At the r2SCAN+rVV10 level, C10H24Cl3CuN in P-1 shows a volume of 9.1 Å^3/atom.
At the r2SCAN meta-GGA level, CaMgAgSn2 in No. 119 shows a Mg quadrupolar coupling magnitude of 3.60 MHz, a maximum magnesium nuclear quadrupole resonance (NQR) frequency of 1.08 MHz, a main component V_zz of the EFG tensor at Ag of -2.87 ×10²¹ V/m², a η_Q(Ag) of 0.00, a main component V_zz of the EFG tensor at Sn of -9.92 ×10²¹ V/m² and a η_Q(Sn) of 0.70.
At the HSE06 with spin–orbit coupling level, mobile holes (h⁺) in YMoB4 in No. 55 shows a Seebeck coefficient (1e+18 cm⁻³ doping, 600 K) of 258 uV/K, a Seebeck coefficient (1e+19 cm⁻³ doping, 600 K) of 430 uV/K, a Seebeck coefficient (1e+20 cm⁻³ doping, 600 K) of 243 uV/K and a Seebeck coefficient (1e+21 cm⁻³ doping, 600 K) of 69 uV/K.
According to r2SCAN+rVV10 shifted to the HSE06 gap, Fr2RbAsI6 in No. 225 has a refractive index extrapolated to infinite wavelength of 2.13, an ε_inf of 4.52, an index of refraction at 589 nm of 2.30, an Abbe no. of 7.3, an E_onset (direct absorption, α = 1/μm) of 3.07 eV and a calculated absorption onset energy minus bandgap of 0.00 eV.
According to r2SCAN meta-GGA, ScAgAuGa in F-43m (remark: metallic, and in good metals electrons carry most of the heat) has a Pugh's ratio B/G of 6.21, a longitudinal sound velocity of 3.72 km/s, a shear sound velocity of 1.35 km/s, an average speed of sound of 1.54 km/s, a T_Debye of 176 K and a κ_min of 0.53 W m⁻¹ K⁻¹.
According to r2SCAN+U, ZnIn2CrO6 in No. 1 has a Zn 3d electron count per atom (filled states) of 9.9, a mean energy of the filled zinc 3d states measured from the valence band edge of -4.74 eV, an In 5s electron count per atom (filled states) of 0.5, a mean energy of the filled indium 5s states measured from the valence band edge of -5.21 eV, an In 5p electron count per atom (filled states) of 0.7 and a mean energy of the filled indium 5p states measured from the valence band edge of -3.77 eV.
According to r2SCAN meta-GGA, Sr2PaNpO8 in No. 10 has a conduction-band effective mass of 6.40 m_e.
According to r2SCAN+rVV10 shifted to the HSE06 gap, CoTeBr in No. 160 has a refractive index extrapolated to infinite wavelength of 2.92, an ε_inf of 8.51, an index of refraction at 589 nm of 3.33, a long-wavelength birefringence of 0.510, a birefringence at 589 nm of 0.673 and an E_onset (direct absorption, α = 1/μm) of 2.56 eV.
According to r2SCAN meta-GGA, BaSrAgZn in No. 38 has a plasma frequency ω_p of 3.30 eV, a square root of the mean-square Fermi velocity of 4.21 ×10⁵ m/s, a ρ·λ of 21.5 ×10⁻¹⁶ Ω m², a minimum plasma frequency of 2.34 eV, a largest intraband plasma frequency of 3.83 eV and a ρ × λ (best axis) of 16.7 ×10⁻¹⁶ Ω m².
At the HSE06 hybrid DFT level, Rb2CrSe2 in No. 71 shows a calculated E_g (direct) of 2.58 eV, a crystallographic density D_x of 4.06 g/cc and a signed distance to the hull of all other phases (positive above) of -39 meV atom⁻¹.
According to r2SCAN meta-GGA, Na2MgGeO4 in No. 7 has a 11 component of the elastic stiffness tensor in Voigt notation of 108 GPa, a 12 component of the elastic stiffness tensor in Voigt notation of 37.9 GPa, a 13 component of the elastic stiffness tensor in Voigt notation of 60.0 GPa, a 22 component of the elastic stiffness tensor in Voigt notation of 114 GPa, a 23 component of the elastic stiffness tensor in Voigt notation of 72.9 GPa and a 33 component of the elastic stiffness tensor in Voigt notation of 120 GPa.
At the r2SCAN+rVV10 level, the (121) surface of La4AgTe3 in P2/c shows a vacuum work function of 3.01 eV.
At the r2SCAN+rVV10 level, Tl4TiS4 in P21/c shows a mean Bader atomic volume of thallium of 29.7 Å³, a mean Bader atomic volume of titanium of 10.3 Å³ and a mean Bader atomic volume of sulfur of 30.3 Å³.
According to r2SCAN meta-GGA, a neutral Cu-on-Pt antisite (next to 8 Al and 2 Ir) in IrPt2CuAl8 in C222 (36-atom cell) has a density of states within about 0.4 eV of the Fermi energy of 0.384 states/eV per atom.
According to r2SCAN with independent particles and HSE06's gap, at long wavelengths, PbTi2O6 in No. 60 has a Δn(ω→0) in the IPA of 0.107 and a zero-frequency IPA refractive index n(0) of 2.39.
At the DFT-LDA level, Sr3NF3 in P21/m (on the lattice of Ba3NF3) shows a calculated energy band gap of 1.27 eV.